First-principles data

CsPd3 (R-3) / r2SCAN / modulus of rigidity (G) 11 GPa / elastic modulus 30 GPa
LaYCo2 (Pmc21) / r2SCAN / EFG tensor eigenvalue V$_{zz}$ for La -11.0 ×10²¹ V/m² / lanthanum electric field gradient (EFG) asymmetry parameter 0.18 / abs(C$_{Q}$) for La 54.7 MHz / position of the highest-frequency peak in the lanthanum NQR spectrum 11.7 MHz / EFG tensor eigenvalue V$_{zz}$ for Y 6.92 ×10²¹ V/m² / yttrium electric field gradient (EFG) asymmetry parameter 0.89
InGa3PSb3 (P3m1), on the lattice of InGa3PAs3 / PET-OMAD-S (machine-learned potential) / lowest Γ-point phonon frequency excluding acoustic modes (imaginary reported as negative) -26.91 cm-1
alpha-quartz GeO$_{2}$ (P3$_{1}$21), hafnium-for-germanium substitution next to a germanium vacancy / HSE06 (remark: Hf_Ge–v_Ge(-2) can rearrange into a lower defect) / defect magnetic moment μ in the q = -2 state 0 μB
monoclinic Na1 S4 Sn2 Y1 (P2/m) / SevenNet-l3i5 (machine-learned potential) / lowest Γ-point phonon frequency excluding acoustic modes (imaginary reported as negative) -49.26 cm-1
SrPd9Ge2 (I41/amd) / r2SCAN / number of 4d electrons per palladium atom in filled states 9.4 / centroid of the occupied Pd 4d PDOS (E$_{F}$ = 0) -2.74 eV / number of 4s electrons per germanium atom in filled states 1.4 / centroid of the occupied Ge 4s PDOS (E$_{F}$ = 0) -9.24 eV / number of 4p electrons per germanium atom in filled states 2.6 / centroid of the occupied Ge 4p PDOS (E$_{F}$ = 0) -4.40 eV
tetragonal Ca4 S5 Sc1 (I4/mmm) / r2SCAN / ε$_{2}$^inter(0.5 eV) 0.01 / ε$_{2}$^inter(0.75 eV) 8.1 / ε$_{2}$^inter(1 eV) 5.4 / ε$_{2}$^inter(1.25 eV) 2.2 / ε$_{2}$^inter(1.5 eV) 0.93 / ε$_{2}$^inter(2 eV) 0.21
Np2Ti2O5S2 (I4/mmm) / r2SCAN / absolute difference between majority- and minority-spin VBM energies 1.67 eV / opposite-spin conduction band edge above the CBM 0.01 eV
tetragonal As1 Ca4 O1 Sb1 (I4mm) / r2SCAN (remark: signs depend on the cell's orientation) / electronic term of the EO tensor element r$_{13}$ 0.19 pm/V / electronic term of the EO tensor element r$_{51}$ 0.21 pm/V / electronic term of the EO tensor element r$_{33}$ -0.35 pm/V
cubic Al1 N4 Ta3 (Pm$\bar{3}$m), Al 2p3/2 core level / HSE06 / Fermi-level-referenced binding energy (BE) 74.91 eV
tetragonal Ag$_{2}$CdI$_{4}$ (I$\bar{4}$2m), positive charge carriers (holes) / r2SCAN + spin-orbit coupling / max. power factor/τ (T = 300 K) 7.6 ×10¹⁰ W/(m K² s) / max. power factor/τ (T = 600 K) 22 ×10¹⁰ W/(m K² s) / max. power factor/τ (T = 900 K) 34 ×10¹⁰ W/(m K² s)
orthorhombic In1 Ti1 Zr3 (Cmcm) / r2SCAN / volume 21.7 Å^3/atom
Ca3Ni2Ge4 (C2/m) / r2SCAN / real permittivity ε′ at 633 nm 0.62 / imaginary part of the dielectric constant at a wavelength of 633 nm 13
SbInF6 (R-3) / r2SCAN (remark: doubtful: two programs disagree under PBEsol) / ν (Hill average) 0.136
orthorhombic Ni1 Si1 (Pmmn) / r2SCAN / real permittivity ε′ at 633 nm 1.7 / imaginary part of the dielectric constant at a wavelength of 633 nm 23
trigonal Cs1 H6 Na1 Ni1 (P312) / r2SCAN / hole effective mass in the ab plane 28 m₀ / hole mass parallel to the c-axis 27 m₀
orthorhombic Cu1 Ni14 Zn1 (Amm2) / r2SCAN + spin-orbit coupling / spin magnetization μ₀M 0.64 T
tetragonal Ga3 Ni12 Pt1 (P4/mmm) / r2SCAN / fractional change in magnetic moment per fractional change in volume 1.44 / bulk modulus (K) 206 GPa
cubic N1 V4 (Pm$\bar{3}$m) / HISS / electronic density of states near the Fermi level (within about 0.4 eV) 0.693 states/eV per atom
NiGaCr4Se8 (F-43m), (111) surface, ending in Cr over Ni, from the bulk band edges / r2SCAN / CBM depth below vacuum 3.62 eV
monoclinic Ba1 Cr2 O8 Pb1 (C2/m) / HSE06 / calculated bandgap energy 3.35 eV
rhombohedral Al3 Sc4 Zn1 (R$\bar{3}$m) / r2SCAN with the coupling to phonons / electronic heat capacity coefficient calculated with r2SCAN, after any correction for spin-orbit interaction 9.58 mJ/(mol K²)
Co3Ni (Pm-3m) / r2SCAN / K$_{0}$ 213 GPa
rhombohedral Cu1 N1 O3 (R$\bar{3}$c) / HSE06 / lattice constant a 4.816 Å / c 16.13 Å / D$_{calc}$ 3.861 g cm⁻³ / avg. NN distance r$_{NN}$ 1.449 Å
monoclinic C6 Ta5 Zr1 (C2/m) / r2SCAN / formation energy per atom -0.76 eV/atom
orthorhombic Cs2 Pd1 S1 Se1 (Imm2) / r2SCAN+rVV10 / electron band mass 1.60 m₀
orthorhombic Au1 Ca1 In1 Mg1 (Cmc2$_{1}$) / r2SCAN / K$_{0}$ 57 GPa
hexagonal Rb1 S2 Y1 (P6$_{3}$/mmc), ε$_{biax}$ = +2.25% in the (10$\bar{1}$0) plane, all other strains zero / PET-OMat-S (machine-learned potential) / lowest Γ-point phonon frequency excluding acoustic modes (imaginary reported as negative) 37.50 cm-1
hexagonal Al3 Ga2 Hg3 Pd1 (P$\bar{6}$2m) / HSE06 / calculated bandgap energy 0.00 eV
CrNi3 (Pmmm), +0.5% biaxial strain in the (001) plane / r2SCAN / calculated bandgap energy 0.00 eV
rhombohedral Ni1 O6 Pt1 Sr3 (R$\bar{3}$c) / r2SCAN+U / mean coefficient of linear thermal expansion at 100 K 7.0 ppm/K / mean coefficient of linear thermal expansion at 200 K 11.0 ppm/K / mean coefficient of linear thermal expansion at 300 K 12.5 ppm/K / mean coefficient of linear thermal expansion at 400 K 13.2 ppm/K / mean coefficient of linear thermal expansion at 500 K 13.5 ppm/K / mean coefficient of linear thermal expansion at 700 K 13.9 ppm/K
orthorhombic B3 Ir3 Rh1 Zn1 (Pmmm) / r2SCAN / DOS at the Fermi level 0.29 per eV per atom